DFT results

Q: What does r²SCAN+DMFT on the frontier bands at 600 K give for LaMoO3 [Pnma] (bands: r2scan, kelvin: 600)?
A: The instantaneous local moment √⟨m_z²⟩ from DMFT for the frontier bands is 2.93 Bohr magnetons.